MACE-MPA-0 (machine-learned potential) run on Ba₂SnTiO₆ (space group P4/mmm) finished: unit-cell volume = 138.3 Å³, number of atoms in the cell = 10
r2SCAN meta-GGA run on OsNbO₄ (space group Pnc2) finished: unit-cell volume = 130.9 Å³, number of formula units Z = 2
DFT (PBEsol) run on Hf4C2AsTe (space group P-6m2) finished: unit-cell volume (Z = 1) = 129.9 Å³, volume per atom = 16.23 Å³
SevenNet-l3i5 (machine-learned potential) run on B5PAs4 (space group R3m) finished: unit-cell volume (hexagonal axes) = 406.8 Å³, number of formula units Z = 3
r2SCAN+SOC run on Mg2ZrAu4Ge (space group P4/mmm) finished: unit-cell volume = 145.7 Å³, number of formula units Z = 1, volume per atom = 18.21 Å³
r2SCAN meta-GGA run on Y₂IrSi (space group Amm2) finished: unit-cell volume = 175.9 Å³, number of formula units Z = 2, volume per atom = 21.99 Å³
r2SCAN+rVV10 run on Bi₂MgS₄ (space group R3̄m) finished: unit-cell volume (hexagonal axes, 21 atoms) = 498.8 Å³, volume per atom = 23.75 Å³
r2SCAN meta-GGA run on Li₆OsN₄ (space group P4₂/nmc) finished: unit-cell volume = 214.5 Å³, number of formula units Z = 2
DFT (PBEsol) run on LaBiO₄ (space group I4₁/a) finished: unit-cell volume (24 atoms) = 351.8 Å³
PET-OMat-S (machine-learned potential) run on Mg₄Se₃S (space group P4̄3m) finished: unit-cell volume = 207.6 Å³, number of formula units Z = 1, volume per atom = 25.95 Å³
DFT (PBEsol) run on Zr₂MoW₃O₁₆ (space group P1) finished: unit-cell volume = 279.7 Å³, number of formula units Z = 1
r2SCAN meta-GGA run on ZrCo₃Ge₃ (space group Cmcm) finished: unit-cell volume (Z = 4) = 388.1 Å³
DFT (PBEsol) run on Ca₂SiTe₄ (space group Cmmm) finished: unit-cell volume = 462.1 Å³, number of formula units Z = 2
rev-vdW-DF2 run on Mg₂Hg₂S₃Te (space group Pmmm) finished: unit-cell volume = 174.6 Å³, number of formula units Z = 1
DFT-LDA run on Hg₃Zn₃SeTe₅ (space group P3m1) finished: unit-cell volume (12 atoms) = 355.2 Å³, volume per atom = 29.60 Å³
r2SCAN+rVV10 run on C₄H₁₆N₂O₈S₂Zn (space group C2/m) finished: unit-cell volume (Z = 4) = 1203 Å³